Simulation summary

Y2BiAs (space group P4/mmm, no. 123)
functional: DFT (LDA)
remark: doubtful: it includes the strain energy of another functional's geometry
energy of mixing from YAs and YBi in the Fm-3m structure: 91.28 meV/atom